{"compound": "Ni2GaOF5", "space_group": "#109", "method": "DFT-r2SCAN", "volume of the unit cell (Z = 8) [Å³]": 780.5}
{"compound": "FeIrO4", "space_group": "#109", "method": "r2SCAN+U", "volume of the unit cell (Z = 4) [Å³]": 253.7}
{"compound": "Mg3Hg3S4Te2", "space_group": "P3m1", "method": "MS0", "unit cell volume (12 atoms) [Å³]": 332.4}
{"compound": "Ag2CdGeS3Se", "space_group": "#8", "method": "PET-OMat-S (machine-learned potential)", "unit-cell volume [Å³]": 391.3, "number of atoms in the cell": 16}
{"compound": "Zn3S2Se", "space_group": "#36", "method": "Stillinger-Weber (force field)", "unit cell volume (24 atoms) [Å³]": 504.3}
{"compound": "HfNbSn", "space_group": "#139", "method": "DFT-r2SCAN", "volume of the conventional unit cell [Å³]": 250.6, "number of atoms in the cell": 12}
{"compound": "Ti3Mo2Ga3H", "space_group": "#193", "method": "DFT-r2SCAN", "cell volume V [Å³]": 255.4, "number of atoms in the cell": 18}
{"compound": "Cs5BiCrO3", "space_group": "#63", "method": "DFT-r2SCAN", "unit-cell volume (Z = 4) [Å³]": 1520}